Calculated properties

AgBiO₈S₂ [R-3] was studied in r2SCAN meta-GGA, where its n(Ag 4d) per atom summed over filled states equals 10, its occupied Ag 4d band centre relative to the VBM equals -0.65 eV, its n(Bi 6s) per atom summed over filled states equals 1.9, its occupied Bi 6s band centre relative to the VBM equals -8.57 eV, its n(Bi 6p) per atom summed over filled states equals 1.1 and its occupied Bi 6p band centre relative to the VBM equals -5.62 eV. Within r2SCAN meta-GGA, AuLaSi₃Sr [Fmmm] is found to have a n(Si 3p) per atom summed over filled states of 3.1 and a band center ε_3p − EF of occupied Si states of -3.38 eV. Within r2SCAN meta-GGA, BiHfZr [P4/nmm] is found to have a n(Bi 6p) per atom summed over filled states of 3.6 and a band center ε_6p − EF of occupied Bi states of -3.88 eV. Within r2SCAN+rVV10, Ag₂AsBiSr₂ [P-6m2] is found to have a n(As 4s) per atom summed over filled states of 1.8, a band center ε_4s − EF of occupied As states of -11.25 eV, a n(As 4p) per atom summed over filled states of 4.6 and a band center ε_4p − EF of occupied As states of -2.86 eV. Within r2SCAN meta-GGA, FO₅SeSrV [Pbca] is found to have a n(V 3d) per atom summed over filled states of 2.9, an occupied V 3d band centre relative to the VBM of -2.98 eV, a n(Se 4p) per atom summed over filled states of 2.1, an occupied Se 4p band centre relative to the VBM of -4.39 eV, a n(O 2p) per atom summed over filled states of 4.8 and an occupied O 2p band centre relative to the VBM of -2.18 eV. K₂SiO₂(OH)₂·5H₂O [P2₁] was studied in r2SCAN+rVV10, where its n(O 2p) per atom summed over filled states equals 5.1 and its occupied O 2p band centre relative to the VBM equals -2.78 eV. Sr3Al2HfO8 [P-3m1] was studied in r2SCAN meta-GGA, where its n(Al 3p) per atom summed over filled states equals 0.7, its occupied Al 3p band centre relative to the VBM equals -3.07 eV, its n(Hf 5d) per atom summed over filled states equals 1.8, its occupied Hf 5d band centre relative to the VBM equals -3.83 eV, its n(O 2p) per atom summed over filled states equals 5.2 and its occupied O 2p band centre relative to the VBM equals -2.32 eV. RbS₂SeSn [P-1] was studied in r2SCAN+rVV10, where its n(Rb 4p) per atom summed over filled states equals 6.0, its occupied Rb 4p band centre relative to the VBM equals -10.41 eV, its n(Sn 5s) per atom summed over filled states equals 1.2, its occupied Sn 5s band centre relative to the VBM equals -7.97 eV, its n(Sn 5p) per atom summed over filled states equals 2.0 and its n(Se 4p) per atom summed over filled states equals 4.4. AsMoTi [P-62m] was studied in r2SCAN meta-GGA, where its n(Ti 3d) per atom summed over filled states equals 2.9, its band center ε_3d − EF of occupied Ti states equals -1.99 eV, its n(Mo 4d) per atom summed over filled states equals 5.6, its band center ε_4d − EF of occupied Mo states equals -2.23 eV, its n(As 4s) per atom summed over filled states equals 1.4 and its band center ε_4s − EF of occupied As states equals -12.31 eV. Within r2SCAN+U, O₆Pb₃Pu [R-3] is found to have a n(Pb 6s) per atom summed over filled states of 1.8, an occupied Pb 6s band centre relative to the VBM of -5.80 eV, a n(Pb 6p) per atom summed over filled states of 1.0, an occupied Pb 6p band centre relative to the VBM of -3.09 eV, a n(Pu 6d) per atom summed over filled states of 1.6 and an occupied Pu 6d band centre relative to the VBM of -3.97 eV. Within r2SCAN+rVV10, GeS₂Tl [Pnma] is found to have a n(S 3p) per atom summed over filled states of 4.5 and an occupied S 3p band centre relative to the VBM of -2.55 eV. B₂C₂Mg [Cmce] was studied in r2SCAN meta-GGA, where its n(B 2p) per atom summed over filled states equals 2.4, its n(C 2p) per atom summed over filled states equals 3.6 and its occupied C 2p band centre relative to the VBM equals -3.94 eV. Cu₄P₂Zr₃ [P-62m] was studied in r2SCAN meta-GGA, where its n(Zr 4d) per atom summed over filled states equals 3.3, its band center ε_4d − EF of occupied Zr states equals -2.90 eV, its n(Cu 3d) per atom summed over filled states equals 9.7, its band center ε_3d − EF of occupied Cu states equals -3.65 eV, its n(P 3p) per atom summed over filled states equals 3.9 and its band center ε_3p − EF of occupied P states equals -4.82 eV. Within r2SCAN meta-GGA, Nb4Ge2CN [P-3m1] is found to have a n(C 2p) per atom summed over filled states of 3.2, a band center ε_2p − EF of occupied C states of -4.65 eV, a n(N 2p) per atom summed over filled states of 4.0 and a band center ε_2p − EF of occupied N states of -6.48 eV. Mn2OF3 [Pnma] was studied in r2SCAN+U, where its n(Mn 3d) per atom summed over filled states equals 5.0, its occupied Mn 3d band centre relative to the VBM equals -3.11 eV, its n(O 2p) per atom summed over filled states equals 5.1, its occupied O 2p band centre relative to the VBM equals -3.19 eV, its n(F 2p) per atom summed over filled states equals 5.7 and its occupied F 2p band centre relative to the VBM equals -5.21 eV. Within r2SCAN+rVV10, AsCa₂CdP [Cmc2₁] is found to have a n(Cd 4d) per atom summed over filled states of 10, an occupied Cd 4d band centre relative to the VBM of -8.72 eV, a n(As 4s) per atom summed over filled states of 1.8, an occupied As 4s band centre relative to the VBM of -10.11 eV, a n(As 4p) per atom summed over filled states of 4.9 and an occupied As 4p band centre relative to the VBM of -1.78 eV.